DFT results

formula & functional & result \\
\hline
orthorhombic PtF$_4$(100) grown on rhombohedral SnSb$_2$Te$_4$(0001) & r²SCAN+rVV10 with HSE06 band edges & VBO (PtF$_4$ − SnSb$_2$Te$_4$) -2.16 eV; CBO (PtF$_4$ − SnSb$_2$Te$_4$) 0.92 eV \\
trigonal HfS$_2$(0001) grown on tetragonal Ba$_4$As$_2$O(001) & r²SCAN+rVV10 with HSE06 band edges & VBO (HfS$_2$ − Ba$_4$As$_2$O) -1.51 eV; CBO (HfS$_2$ − Ba$_4$As$_2$O) -0.80 eV \\
Pnma MoO3(100) on Fm-3m PbS(100) & r²SCAN+rVV10 with HSE06 band edges & VBO (MoO$_3$ − PbS) -2.62 eV \\
monoclinic As$_2$S$_3$(010) grown on GaSe(0001) (P6$_3$/mmc) & r²SCAN+rVV10 with HSE06 band edges & VBO (As$_2$S$_3$ − GaSe) -0.779 eV; CBO (As$_2$S$_3$ − GaSe) 0.132 eV \\